Calculated properties

Cu4Al / r2SCAN / relative volume change upon formation from the pure elements: -1.20 % / enthalpy of formation from the elements: -60.0 kJ/mol / decomposition energy (compound minus competing phases): 18.0 kJ/mol / E: 146 GPa / bulk modulus (K): 145 GPa / G: 55 GPa
NiIn with 4/12 substitution of Ni atoms by Au and 5/12 substitution of In atoms by Zn / r2SCAN / relative volume change upon formation from the pure elements: 0.600 % / enthalpy of formation from the elements: -0.202 eV/atom / decomposition energy (compound minus competing phases): 0.044 eV/atom